Simulation summary

1. Pb5Zr4TiO15 (P1): r2SCAN meta-GGA volume of the conventional unit cell (50 atoms) 707.0 Å³, volume per atom 14.14 Å³